Simulation summary

Q: What does Eliashberg theory (on r2SCAN's linear response, with PBEsol's spin-orbit correction) give for Sr3Hg2In9 [Immm]?
A: The Sommerfeld coefficient γ (r2SCAN, SOC-corrected where applicable) is 16.12 mJ/(mol K²), the anisotropic Eliashberg Tc (r2SCAN, with any spin-orbit correction) is 0.9 K, the λe-ph is 0.57, the r2SCAN superconducting transition temperature from isotropic Eliashberg theory including any spin-orbit correction is 0.8 K, the London magnetic penetration depth of the defect-free crystal (r2SCAN plus any SOC correction) is 80 nm and the intrinsic coherence length ξ0 (r²SCAN, SOC-corrected where applicable) is 637 nm.

Task: estimate the r2SCAN with the coupling to phonons result for KLiC12 [P6/mmm] (spin-orbit: if heavy).
Answer: Sommerfeld coefficient γ (r2SCAN, SOC-corrected where applicable) 11.12 mJ/(mol K²)